Q: What does r2SCAN meta-GGA give for ScRhGe (#46)?
A: The n(Ge 4p) per atom summed over filled states is 3.1 and the band center ε_4p − E_F of occupied Ge states is -3.22 eV.

Q: What does r2SCAN meta-GGA give for K2CAsPO7 (#11)?
A: The n(As 4p) per atom summed over filled states is 1.7, the As 4p-band center vs. VBM (occupied states) is -4.51 eV, the n(P 3p) per atom summed over filled states is 1.1, the P 3p-band center vs. VBM (occupied states) is -5.02 eV, the n(O 2p) per atom summed over filled states is 4.9 and the O 2p-band center vs. VBM (occupied states) is -3.09 eV.

Q: What does r2SCAN meta-GGA give for Pr3Tl (#221)?
A: The n(Pr 5d) per atom summed over filled states is 2.2, the band center ε_5d − E_F of occupied Pr states is -1.06 eV, the n(Tl 6s) per atom summed over filled states is 1.3, the band center ε_6s − E_F of occupied Tl states is -6.50 eV, the n(Tl 6p) per atom summed over filled states is 2.3 and the band center ε_6p − E_F of occupied Tl states is -1.31 eV.

Task: estimate the r2SCAN meta-GGA result for Ir2AgSn4 (#166).
Answer: n(Ir 5d) per atom summed over filled states 8.2, band center ε_5d − E_F of occupied Ir states -2.74 eV, n(Ag 4d) per atom summed over filled states 9.8, band center ε_4d − E_F of occupied Ag states -5.00 eV, n(Sn 5s) per atom summed over filled states 1.4 and band center ε_5s − E_F of occupied Sn states -7.62 eV

Q: What does r²SCAN+rVV10 give for C18H32CuN2O8P2 (#2)?
A: The n(N 2p) per atom summed over filled states is 3.4, the N 2p-band center vs. VBM (occupied states) is -5.08 eV, the n(H 1s) per atom summed over filled states is 0.6, the H 1s-band center vs. VBM (occupied states) is -5.31 eV, the n(Cu 3d) per atom summed over filled states is 9.2 and the Cu 3d-band center vs. VBM (occupied states) is -1.87 eV.

Q: What does r2SCAN meta-GGA give for MgHf2Pt3 (#74)?
A: The n(Hf 5d) per atom summed over filled states is 3.0, the band center ε_5d − E_F of occupied Hf states is -3.63 eV, the n(Pt 5d) per atom summed over filled states is 9.0 and the band center ε_5d − E_F of occupied Pt states is -4.01 eV.

Task: estimate the r2SCAN meta-GGA result for TiPd5Sn (#123).
Answer: n(Sn 5p) per atom summed over filled states 2.7 and band center ε_5p − E_F of occupied Sn states -3.63 eV

Task: estimate the r2SCAN meta-GGA result for Cu2AgGa (#59).
Answer: n(Cu 3d) per atom summed over filled states 9.8, band center ε_3d − E_F of occupied Cu states -3.09 eV, n(Ag 4d) per atom summed over filled states 9.8, band center ε_4d − E_F of occupied Ag states -5.48 eV, n(Ga 4s) per atom summed over filled states 1.4 and band center ε_4s − E_F of occupied Ga states -6.96 eV

Task: estimate the r2SCAN meta-GGA result for GdYO2Te (I4mm).
Answer: n(Gd 5d) per atom summed over filled states 1.4, Gd 5d-band center vs. VBM (occupied states) -3.99 eV, n(Gd 4f) per atom summed over filled states 7.1, Gd 4f-band center vs. VBM (occupied states) -4.52 eV, n(Y 4d) per atom summed over filled states 1.4 and Y 4d-band center vs. VBM (occupied states) -4.01 eV

Q: What does r2SCAN meta-GGA give for SrZnMnSe3 (#63)?
A: The n(Zn 3d) per atom summed over filled states is 10, the Zn 3d-band center vs. VBM (occupied states) is -7.11 eV, the n(Mn 3d) per atom summed over filled states is 5.3, the Mn 3d-band center vs. VBM (occupied states) is -2.99 eV, the n(Se 4p) per atom summed over filled states is 5.2 and the Se 4p-band center vs. VBM (occupied states) is -2.59 eV.

Q: What does r2SCAN meta-GGA give for Fe2CoAl2B2 (Cmmm)?
A: The n(B 2p) per atom summed over filled states is 2.7 and the band center ε_2p − E_F of occupied B states is -6.14 eV.

Task: estimate the r2SCAN meta-GGA result for K2Ti2S5 (C2/c).
Answer: n(K 3p) per atom summed over filled states 6.0, K 3p-band center vs. VBM (occupied states) -12.78 eV, n(Ti 3d) per atom summed over filled states 2.6, n(S 3p) per atom summed over filled states 4.8 and S 3p-band center vs. VBM (occupied states) -1.83 eV

Q: What does r2SCAN meta-GGA give for Ag3MoO3F3 (#146)?
A: The n(Ag 4d) per atom summed over filled states is 9.9, the Ag 4d-band center vs. VBM (occupied states) is -1.32 eV, the n(Mo 4d) per atom summed over filled states is 3.4, the Mo 4d-band center vs. VBM (occupied states) is -5.06 eV, the n(O 2p) per atom summed over filled states is 4.8 and the O 2p-band center vs. VBM (occupied states) is -3.49 eV.

Task: estimate the r2SCAN meta-GGA result for YIrPdIn (#216).
Answer: n(Y 4d) per atom summed over filled states 2.1, band center ε_4d − E_F of occupied Y states -2.98 eV, n(Ir 5d) per atom summed over filled states 8.2, band center ε_5d − E_F of occupied Ir states -2.31 eV, n(Pd 4d) per atom summed over filled states 9.3 and band center ε_4d − E_F of occupied Pd states -3.26 eV

Q: What does r2SCAN meta-GGA give for CaAgAuAl2 (Imm2)?
A: The n(Ag 4d) per atom summed over filled states is 9.8, the band center ε_4d − E_F of occupied Ag states is -5.40 eV, the n(Au 5d) per atom summed over filled states is 9.7, the band center ε_5d − E_F of occupied Au states is -5.20 eV, the n(Al 3p) per atom summed over filled states is 2.6 and the band center ε_3p − E_F of occupied Al states is -2.95 eV.

Task: estimate the r2SCAN meta-GGA result for YbOsO3 (#63).
Answer: n(O 2p) per atom summed over filled states 4.9 and band center ε_2p − E_F of occupied O states -5.54 eV

Q: What does r²SCAN+rVV10 give for Mn2TaTe6 (#12)?
A: The n(Mn 3d) per atom summed over filled states is 5.5, the band center ε_3d − E_F of occupied Mn states is -3.48 eV, the n(Ta 5d) per atom summed over filled states is 3.9, the band center ε_5d − E_F of occupied Ta states is -2.98 eV, the n(Te 5s) per atom summed over filled states is 1.9 and the band center ε_5s − E_F of occupied Te states is -11.40 eV.

Task: estimate the r2SCAN meta-GGA result for CoInNbS3 (#11).
Answer: n(S 3p) per atom summed over filled states 4.5 and band center ε_3p − E_F of occupied S states -4.28 eV

Q: What does r2SCAN meta-GGA give for Ag4Zn5Ga2 (#12)?
A: The n(Ga 4p) per atom summed over filled states is 2.8 and the band center ε_4p − E_F of occupied Ga states is -4.04 eV.

Q: What does r²SCAN+rVV10 give for ZnInAlTe2Se2 (#1)?
A: The n(Zn 3d) per atom summed over filled states is 10, the Zn 3d-band center vs. VBM (occupied states) is -6.80 eV, the n(In 5s) per atom summed over filled states is 1.1, the In 5s-band center vs. VBM (occupied states) is -6.02 eV, the n(In 5p) per atom summed over filled states is 1.7 and the n(Al 3p) per atom summed over filled states is 1.7.

Task: estimate the r2SCAN meta-GGA result for PuAgSn (#194).
Answer: n(Sn 5s) per atom summed over filled states 1.3, band center ε_5s − E_F of occupied Sn states -7.52 eV, n(Sn 5p) per atom summed over filled states 2.8 and band center ε_5p − E_F of occupied Sn states -2.36 eV

Task: estimate the r2SCAN meta-GGA result for Zr5Bi3S (P63/mcm).
Answer: n(S 3p) per atom summed over filled states 4.5 and band center ε_3p − E_F of occupied S states -5.89 eV

Task: estimate the r2SCAN meta-GGA result for VNi2Cu (#123).
Answer: n(V 3d) per atom summed over filled states 4.0, band center ε_3d − E_F of occupied V states -2.06 eV, n(Ni 3d) per atom summed over filled states 8.8, band center ε_3d − E_F of occupied Ni states -2.03 eV, n(Cu 3d) per atom summed over filled states 9.8 and band center ε_3d − E_F of occupied Cu states -2.83 eV

Q: What does r²SCAN+rVV10 give for La6PdTe5 (#12)?
A: The n(Te 5s) per atom summed over filled states is 1.6, the band center ε_5s − E_F of occupied Te states is -12.03 eV, the n(Te 5p) per atom summed over filled states is 4.4 and the band center ε_5p − E_F of occupied Te states is -3.78 eV.